Computed values

| formula | space group | method | quadrupole coupling size (Cu) [MHz] | highest NQR line (Cu) [MHz] | field gradient Vzz (Cl) [×10²¹ V/m²] | field gradient's asymmetry (Cl) | quadrupole coupling size (Cl) [MHz] | highest NQR line (Cl) [MHz] |
|---|---|---|---|---|---|---|---|---|
| monoclinic C7H7ClCuN | P21/c | r2SCAN+rVV10 | 16.4 | 8.50 | 8.92 | 0.62 | 17.6 | 9.36 |